{"compound": "cubic Nb₃Sn(110)/chalcopyrite CuInTe₂(110) stack", "method": "r2SCAN+rVV10", "remark": "this method failed a lab check: work of separation", "separation work [J/m^2]": 2.60}
{"compound": "hexagonal WSe₂(0001)/rhombohedral AgScO₂(0001) stack", "method": "r2SCAN+rVV10", "separation work [J/m^2]": 0.922, "d_min (film–substrate) [Å]": 2.47, "interfacial dipole [eV]": 0.0858}
{"compound": "rutile RuO₂(100)/cubic CsPbCl₃(110) stack", "method": "r2SCAN+rVV10", "remark": "this method failed a lab check: work of separation", "separation work [J/m^2]": 0.858}
{"compound": "pyrochlore Ca₂Ta₂O₇(100)/tetragonal HfO₂(001) stack", "method": "r2SCAN+rVV10", "separation work [J/m^2]": 1.53, "d_min (film–substrate) [Å]": 2.07, "interfacial dipole [eV]": 0.515}